Calculations on NaMnCm3Ti3O12 (space group P1) with r²SCAN+U yield a density of 8.08 g/cm³, a net moment of 0.00 μB per formula unit and a formation energy with spin-orbit coupling of -3.239 eV/atom.
Calculations on a neutral Br vacancy (next to 1 Cd and 2 V) in a sheet of V2CdBr6 (27-atom cell) with r2SCAN (remark: not the ground state; doubtful) yield an ionization energy of 5.7 eV.
With HISS, we obtain for CoCu2SiS4 (space group I-42m, tetragonal) (remark: not the ground state) a net moment of 0.4 μB/atom.
With HSE06, we obtain for Al substituting for Be (Al<sub>Be</sub>) in tetragonal CdBeS<sub>2</sub> (space group I-42d, no. 122) a transition level above valence band (+1/0) of 3.47 eV and a transition level below conduction band (+1/0) of 0.05 eV.
Calculations on tetragonal manganous fluoride (space group P4/nbm, no. 125) with PBEsol+DMFT yield a largest lasting moment of a d shell in the paramagnet of 4.931 μB and a largest instantaneous moment of a d shell of 4.937 μB.
With r²SCANh, we obtain for ErBiW2O9 (space group Pnma) (on the r2SCAN structure) (remark: 4f levels left out) a calculated band gap of 4.0 eV.
Calculations on Ac3ScP2N6 (space group P-3m1) with r²SCAN shifted to the HSE06 gap yield a refractive index at 589 nm (across c) of 2.98 and a refractive index at 589 nm (along c) of 2.95.
With r²SCAN+SOC, we obtain for orthorhombic KCuZnS<sub>2</sub> (space group Cmme, no. 67) a valence spin splitting of 0.00 meV, a valence spin splitting coefficient α of 0.00 eV Å, a conduction spin splitting of 0.00 meV and a conduction spin splitting coefficient α of 0.00 eV Å.
With r²SCAN+U, we obtain for Ca2CoWO6 (space group R3) a shear modulus of 59.3 GPa, a Young's modulus of 155 GPa, a Poisson ratio of 0.31, a density of 5.88 g/cm³, a hydrostatic bulk modulus of 125 GPa and a universal anisotropy index of 0.36.
Calculations on NbWCo6 (space group P-3m1) with PET-OMat-S (machine-learned potential) yield an energy of formation of -0.1 eV/atom.
Calculations on monoclinic Cs<sub>2</sub>Cd<sub>2</sub>OSe<sub>2</sub> (space group C2/m, no. 12) with r²SCAN+D3(BJ) yield a mean electron mass of 0.25 m_e.
Calculations on 2H-stannic sulfide (-0.8% biaxial strain in the (10-10) plane) with rVV10 yield a lowest optical phonon at the zone centre (negative if imaginary) of 181.2 cm⁻¹.
Calculations on Cu6CeO8I (space group Fm-3m, cubic) with r2SCAN yield a site moments (O) of 0.03 μB.
With r²SCAN+rVV10, we obtain for monoclinic Rb<sub>2</sub>NaPaTe<sub>4</sub> (space group P2/m, no. 10) (at 300 K) a lattice thermal conductivity of 1.1 W/(m K), an isotopically pure lattice thermal conductivity of 1.1 W/(m K), a lattice thermal conductivity in 100 nm grains of 0.94 W/(m K), a lattice thermal diffusivity of 1.1 mm²/s, an isochoric heat capacity of 1.07 MJ/(m³ K) and a heat capacity weighted anharmonic linewidth percent of frequency of 3.0.
With r²SCAN+rVV10 with HSE06 band edges, we obtain for Zr on La's site in LaInGeS4 (space group P21) (in the growth that favours it most) a formation energy with Fermi level at valence band top (charge +1) of -0.12 eV.
With r2SCAN, we obtain for Sr3Ni4Si4 (space group Immm) a reflectance (450 nm) of 45 %, a reflectance (550 nm) of 53 %, a reflectance (633 nm) of 57 % and a reflectance (650 nm) of 57 %.
Calculations on tetragonal NaAgCl<sub>2</sub> (space group P-4m2, no. 115) with M05-2X yield a calculated smallest direct gap of 6.678 eV.
With r2SCAN, we obtain for rhombohedral La<sub>3</sub>Pd<sub>7</sub>Cu<sub>2</sub> (space group R-3m, no. 166) a colour CIELAB (L*) of 80, a colour CIELAB (a*) of 0.00, a colour CIELAB (b*) of 2 and a colour CIELAB (C*) of 2.
Calculations on orthorhombic SrCaNi<sub>2</sub>In<sub>4</sub> (space group Amm2, no. 38) with r2SCAN yield a bulk modulus of 57 GPa.
Calculations on monoclinic chromous fluoride (space group P2<sub>1</sub>/c, no. 14) (at 300 K) with r²SCAN+U yield a frequency below which heat is carried in 100 nm grains (50%) of 91 cm-1 and a frequency below which heat is carried in 100 nm grains (90%) of 344 cm-1.
With r²SCAN+rVV10, we obtain for triclinic C<sub>11</sub>H<sub>13</sub>N<sub>3</sub>O<sub>3</sub> (space group P-1, no. 2) a hole mass (at 11° from b) of 16 m_e.
With r²SCAN+rVV10, we obtain for BaZr2Bi2 (space group I4/mmm) a log moment slope with log volume of 2.48 and a hydrostatic bulk modulus of 49.4 GPa.
Calculations on cubic PbNbO<sub>3</sub> (space group Pm-3m, no. 221) with r2SCAN yield a reflectance at 589 nm of 33.47 %, a refractive index at 589 nm of 0.459, an extinction coefficient at 589 nm of 0.793, a refractive index at 193 nm of 2.044 and an extinction coefficient at 193 nm of 1.440.
Calculations on monoclinic RbTl<sub>2</sub>InBr<sub>4</sub> (space group P2/m, no. 10) with r²SCAN+rVV10 yield an energy above hull of 45 meV/atom, a cohesive energy of 2.88 eV/atom, a density of 5.24 g/cm³ and a formation energy with spin-orbit coupling of -1.073 eV/atom.